Simulation summary

Ga$_5$InP$_3$As$_3$ (space group Pmm2); LDA; unit cell volume 262.8 Å³; number of formula units Z 1
Al$_3$Ba$_2$Si (space group Pmm2); r2SCAN; unit cell volume (Z = 1) 178.7 Å³; volume per atom 29.79 Å³
SrBa$_3$O$_3$ (space group R3m); MACE-MPA-0+D3(BJ) (machine-learned potential); unit cell volume (hexagonal axes) 637.0 Å³; number of formula units Z 3; volume per atom 30.33 Å³
Hf2As (space group P-62m); r2SCAN+SOC; unit cell volume 171.1 Å³; number of atoms in the cell 9
MgGeAs$_2$ (magnesium germanium arsenide) (space group I$\bar{4}$2d); LDA; unit cell volume (Z = 4) 392.3 Å³; volume per atom 24.52 Å³
RhCa$_2$ (space group Fm$\bar{3}$m); HSE06; unit cell volume 332.4 Å³; number of atoms in the cell 12; volume per atom 27.70 Å³
CaGeAs$_2$O$_8$ (space group C2/m); SevenNet-l3i5 (machine-learned potential); unit cell volume 314.5 Å³; number of atoms in the cell 24
3R-niobium diselenide (space group R3m); optB88-vdW; unit cell volume (hexagonal axes, 9 atoms) 207.3 Å³
scotlandite (lead sulfite); LAK; unit cell volume 149.5 Å³; number of atoms in the cell 10; volume per atom 14.95 Å³
ScAlZr2N2 (space group P63/mmc); r2SCAN; unit cell volume 176.6 Å³; number of formula units Z 2
Al$_2$CuLiSeTe$_3$ (space group P1); r2SCAN; unit cell volume (Z = 1) 215.0 Å³
CdRu$_2$La$_2$ (space group P4/mbm); r2SCAN; unit cell volume (10 atoms) 234.6 Å³
CaTlP (space group P63/mmc); r2SCAN+rVV10; unit cell volume 144.1 Å³; number of atoms in the cell 6; volume per atom 24.01 Å³
Sn$_2$Pb$_2$SeTe$_3$ (space group R3m); r2SCAN; unit cell volume (hexagonal axes) 773.1 Å³; number of formula units Z 3
NiZnTe$_3$O$_8$ (space group C2); r2SCAN+U; unit cell volume (Z = 4) 751.9 Å³
In$_6$Al$_2$Pd$_2$Ce (space group C2/m); PBEsol; unit cell volume (22 atoms) 466.2 Å³